Q: What does r2SCAN meta-GGA give for Mn3CoSi [P213]?
A: The magnetization M is 0.68 μB/atom.

Task: estimate the r2SCAN meta-GGA result for Ni₂Sr₅Sb [I4/mcm].
Answer: magnetization M 0.03 μB/atom